DFT (r2SCAN) gives Rb2Ba22Si8O39 (space group P4/m) a conventional cell volume (71 atoms) of 1208 Å³.

hybrid DFT (HSE06) predicts that Ta₂Co (space group I4/mcm, No. 140) has a conventional cell volume of 182.8 Å³ and a number of formula units Z of 4.

r²SCAN+rVV10 predicts that Cd₃Te₂Se (space group Cc, No. 9) has a cell volume V (Z = 4) of 778.3 Å³ and a volume per atom of 32.43 Å³.

DFT (PBEsol) predicts that Cu₂OSe (space group C2, No. 5) has a cell volume of 117.6 Å³ and a number of atoms in the cell of 8.

DFT (r2SCAN) predicts that YbGa₂ (space group P6₃/mmc, No. 194) has a volume of the unit cell (Z = 2) of 120.5 Å³.

DFT (PBEsol) predicts that HfZr₃Ni₂Ge₂Si₂ (space group Cm, No. 8) has a unit cell volume of 318.8 Å³, a number of formula units Z of 2 and a volume per atom of 15.94 Å³.

TM predicts that BaPb₂Nb₂O₈ (space group R3m, No. 160) has a unit-cell volume (hexagonal axes, Z = 3) of 644.9 Å³ and a volume per atom of 16.54 Å³.

DFT (PBEsol) predicts that tetragonal zircon BiVO₄ (space group I4₁/amd, No. 141) has a volume of the unit cell (Z = 4) of 342.0 Å³.

DFT (PBEsol) gives MoFe₂B₄ (space group Immm, No. 71) a unit cell volume of 113.5 Å³ and a number of formula units Z of 2.

DFT (PBEsol) gives SrPd4O8 (space group R-3m) a cell volume V (hexagonal axes) of 578.3 Å³ and a number of formula units Z of 3.

PET-OMat-S (machine-learned potential) predicts that Ba₂CaSi₆ (space group P3̄m1, No. 164) has a cell volume of 218.1 Å³, a number of formula units Z of 1 and a volume per atom of 24.23 Å³.

TM predicts that Cs2MgGeTe4 (space group I-42m) has a unit-cell volume of 593.7 Å³ and a number of atoms in the cell of 16.

PET-OMat-S (machine-learned potential) gives Cd3HgS4 (space group Amm2) a unit cell volume of 421.5 Å³ and a number of formula units Z of 2.

DFT (LDA) predicts that Ta2W2Cu (space group I4/mmm) has a cell volume V (10 atoms) of 153.6 Å³.

DFT (PBEsol) predicts that Ba2IrZnO6 (space group Fm-3m) has a cell volume (40 atoms) of 522.6 Å³.

DFT (r2SCAN) gives Fe₂N (space group Pnnm, No. 58) a cell volume V (6 atoms) of 60.12 Å³.

vdW-DF-cx predicts that PtPd2NiGe2 (space group P-4m2) has a cell volume V of 88.42 Å³, a number of atoms in the cell of 6 and a volume per atom of 14.74 Å³.

SevenNet-l3i5+D3(BJ) (machine-learned potential) predicts that C₆Br₃I₃ (space group C2/c, No. 15) has a cell volume of 1201 Å³, a number of formula units Z of 4 and a volume per atom of 25.01 Å³.

r²SCAN+rVV10 predicts that Mg₃In₄ (space group I4/mmm, No. 139) has a unit cell volume (14 atoms) of 320.0 Å³ and a volume per atom of 22.86 Å³.

DFT (r2SCAN) predicts that ErMo₂Al₄ (space group I4/mmm, No. 139) has a volume of the conventional unit cell (14 atoms) of 238.3 Å³.

DFT (PBEsol) predicts that LiInO₂ (space group R3̄m, No. 166) has a volume of the conventional unit cell (hexagonal axes) of 130.6 Å³ and a number of atoms in the cell of 12.

CHGNet 0.3.0 (machine-learned potential) predicts that Ni2TeO (space group P4/mmm) (remark: not the ground state) has a volume of the unit cell (Z = 1) of 57.66 Å³.

DFT (r2SCAN) gives BaCaBiTaO₆ (space group Cm, No. 8) a unit cell volume of 297.2 Å³, a number of formula units Z of 2 and a volume per atom of 14.86 Å³.

PET-MAD-S 1.6 (machine-learned potential) predicts that rock-salt NaBr (space group Fm-3m) has a unit-cell volume (8 atoms) of 210.7 Å³.

r²SCAN+D3(BJ) gives InAl₂Te₃ (space group C2/m, No. 12) a unit cell volume (24 atoms) of 792.7 Å³.

PET-OMat-S (machine-learned potential) gives Co3O4 (space group Fd-3m) a unit cell volume (56 atoms) of 539.0 Å³.

r²SCAN+rVV10 gives AgAuCl₄ (space group C2/c, No. 15) a volume of the unit cell (24 atoms) of 575.5 Å³.

hybrid DFT (HSE06) predicts that CuGeAs2 (space group I-42d) has a unit cell volume (16 atoms) of 343.5 Å³.

DFT (r2SCAN) predicts that ReAs (space group P2₁3, No. 198) has a volume of the conventional unit cell (Z = 4) of 126.1 Å³.

MACE-MPA-0+D3(BJ) (machine-learned potential) gives C₁₀H₁₂P₂O₄ (space group P1̄, No. 2) a unit cell volume (28 atoms) of 296.5 Å³.

r²SCAN+U predicts that Co2F3 (space group R-3c) has a volume of the conventional unit cell (hexagonal axes) of 341.1 Å³, a number of atoms in the cell of 30 and a volume per atom of 11.37 Å³.

hybrid DFT (HSE06) gives Mn₆C (space group P3̄1m, No. 162) a unit cell volume (7 atoms) of 66.82 Å³.